Computed values

1. LiNbO3(11-20) [R3c] with a CaO(100) [Fm-3m] overlayer: r2SCAN+rVV10 work of separation W_sep 0.965 J/m², minimum interfacial distance 1.84 Å
2. RbLaO2(10-14) [R-3m] with an As2Te3(001) [C2/m] overlayer: r2SCAN+rVV10 work of separation W_sep 0.512 J/m², minimum interfacial distance 1.78 Å, interface dipole (ID) 1.77 eV
3. NdBO3(011) [Pnma] with a La4Ti3O12(0001) [R-3] overlayer: r2SCAN+rVV10 work of separation W_sep 1.69 J/m², minimum interfacial distance 2.36 Å, interface dipole (ID) 0.36 eV
4. Ca2AsI(0001) [R-3m] with a CdSe(0001)B [P6_3mc] overlayer, coincidence cell 2: r2SCAN+rVV10 work of separation W_sep 0.300 J/m², minimum interfacial distance 3.07 Å, interface dipole (ID) 0.859 eV
5. TlInS2(0001) [P6_3/mmc] with an Au(111) [Fm-3m] overlayer: r2SCAN+rVV10 (remark: this method failed a lab check: work of separation) work of separation W_sep 0.641 J/m²
6. Fd-3m ZnAl2S4(111) on Pmn21 Cu2ZnSiS4(010): r2SCAN+rVV10 work of separation W_sep 0.914 J/m², minimum interfacial distance 2.26 Å, interface dipole (ID) -0.154 eV
7. ZrC(100) [Fm-3m] with a NiSi2(111) [Fm-3m] overlayer, coincidence cell 2: r2SCAN+rVV10 work of separation W_sep 2.54 J/m², minimum interfacial distance 1.90 Å, contact potential difference Φ(NiSi2) − Φ(ZrC) 0.484 eV
8. BaSe3(100) [P-42_1m] with a HfH2(101) [I4/mmm] overlayer: r2SCAN+rVV10 (remark: this method failed a lab check: work of separation) work of separation W_sep 2.18 J/m²
9. BaZnOS(001) [Cmcm] with a SrMg2As2(0001) [P-3m1] overlayer: r2SCAN+rVV10 work of separation W_sep 0.516 J/m², minimum interfacial distance 2.40 Å, interface dipole (ID) -0.413 eV
10. Fm-3m LiF(100) on P4/nmm BiOCl(001): r2SCAN+rVV10 work of separation W_sep 0.242 J/m², minimum interfacial distance 2.88 Å, interface dipole (ID) 0.0426 eV
11. ZnGa2O4(110) [Fd-3m] with a CaB2O4(001) [Pbcn] overlayer: r2SCAN+rVV10 work of separation W_sep 0.848 J/m², minimum interfacial distance 1.92 Å, interface dipole (ID) -1.69 eV
12. ZnPtF6(12-32) [R-3] with a C(0001) [P6_3/mmc] overlayer: r2SCAN+rVV10 (remark: this method failed a lab check: work of separation) work of separation W_sep 0.25 J/m²